With derived from the RPA on the spins' coupling (on r2SCAN+U's orbitals), we obtain for CoC₅H₅O₄NS·3H₂O [P2₁] (remark: too small to rank the orders) a RPA stabilization energy of the lowest antiferro- or ferrimagnetic order over FM of -0.2 meV per magnetic atom.